Calculated properties

compound & space group & case & method & result \\
\hline
In$_{2}$Al$_{3}$P$_{5}$ (indium aluminum phosphide) & #119 & - & DFT (PBEsol) & softest optical mode frequency at q = 0 (negative if unstable) 58.06 cm⁻¹; mean clamped-ion dielectric constant 9.295; mean coefficient of linear thermal expansion at room temperature 2.833 ppm/K; overall Grueneisen parameter (T = 300 K) 0.416; constant-pressure heat capacity (Cp) at room temperature 215.0 J/(mol K); entropy S at T = 298.15 K 263.9 J/(mol K) \\
Sr$_{3}$TiIrO$_{7}$ (strontium titanium iridium oxide) & #107 & - & r2SCAN meta-GGA & energy above the ground-state hull 22 meV/atom; cohesion energy 5.79 eV per atom; N(E$_{F}$) 0.16 per eV per atom; Sommerfeld constant without mass enhancement 4.4 mJ/(mol K²); theoretical density 6.51 g cm⁻³; SOC-corrected formation energy -2.717 eV per atom \\
LaMg3N3 & C2/m & - & PET-MAD, harmonic, on a structure that the potential relaxed and DFT didn't & upper-to-lower edge frequency ratio of the lowest phonon band gap (machine-learning potential, 1 if no gap) 1; ZPE (MLIP) 63.7 meV/atom; harmonic lattice entropy at 298 K from ML force field phonons 133.0 J/(mol K) \\
CoPd$_{2}$Cu intermetallic & #160 & - & r2SCAN meta-GGA & energy above the ground-state hull 98 meV/atom; cohesion energy 4.18 eV per atom; N(E$_{F}$) 0.85 per eV per atom; Sommerfeld constant without mass enhancement 8.04 mJ/(mol K²); theoretical density 10.45 g cm⁻³ \\
Ba$_{4}$PAt$_{3}$ & #65 & - & r2SCAN+rVV10 & energy above the ground-state hull 12 meV/atom; N(E$_{F}$) 0.49 per eV per atom; Sommerfeld constant without mass enhancement 9.28 mJ/(mol K²); theoretical density 5.85 g cm⁻³; SOC-corrected formation energy -1.397 eV per atom \\
MoAs$_{2}$ (molybdenum arsenide) & #12 & initialized in the C2 phase & PET-OMAD-S (machine-learned potential) & softest optical mode frequency at q = 0 (negative if unstable) 138.6 cm⁻¹; mean coefficient of linear thermal expansion at room temperature 9.418 ppm/K; overall Grueneisen parameter (T = 300 K) 1.727; constant-pressure heat capacity (Cp) at room temperature 70.53 J/(mol K); entropy S at T = 298.15 K 88.05 J/(mol K) \\
Ca$_{2}$MnPt$_{3}$ intermetallic & #166 & - & r2SCAN meta-GGA & energy above the ground-state hull 0.0 meV/atom; cohesion energy 5.02 eV per atom; N(E$_{F}$) 0.42 per eV per atom; Sommerfeld constant without mass enhancement 5.94 mJ/(mol K²); theoretical density 10.65 g cm⁻³; SOC-corrected formation energy -0.921 eV per atom \\
La$_{3}$InGa intermetallic & #69 & - & r2SCAN meta-GGA & energy above the ground-state hull 16 meV/atom; cohesion energy 3.97 eV per atom; N(E$_{F}$) 0.73 per eV per atom; Sommerfeld constant without mass enhancement 8.60 mJ/(mol K²); theoretical density 6.58 g cm⁻³ \\
Sr$_{4}$Ce$_{3}$PaN$_{8}$ (strontium cerium protactinium nitride) & #166 & - & r2SCAN meta-GGA & energy above the ground-state hull 2 meV/atom; cohesion energy 5.46 eV per atom; N(E$_{F}$) 0.56 per eV per atom; Sommerfeld constant without mass enhancement 21.3 mJ/(mol K²); theoretical density 6.72 g cm⁻³; SOC-corrected formation energy -1.480 eV per atom \\
Ca$_{3}$Pt$_{2}$ intermetallic & #164 & - & r2SCAN meta-GGA & energy above the ground-state hull 41 meV/atom; cohesion energy 4.39 eV per atom; N(E$_{F}$) 0.36 per eV per atom; Sommerfeld constant without mass enhancement 4.30 mJ/(mol K²); theoretical density 6.78 g cm⁻³; SOC-corrected formation energy -0.823 eV per atom \\
ScZr$_{3}$Al$_{8}$ intermetallic & #156 & - & r2SCAN meta-GGA & energy above the ground-state hull 6 meV/atom; cohesion energy 4.73 eV per atom; N(E$_{F}$) 0.45 per eV per atom; Sommerfeld constant without mass enhancement 12.7 mJ/(mol K²); theoretical density 4.19 g cm⁻³ \\
AcIrZn intermetallic & #194 & - & r2SCAN meta-GGA & energy above the ground-state hull 0.0 meV/atom; cohesion energy 4.65 eV per atom; N(E$_{F}$) 0.56 per eV per atom; Sommerfeld constant without mass enhancement 3.96 mJ/(mol K²); theoretical density 11.41 g cm⁻³; SOC-corrected formation energy -0.602 eV per atom \\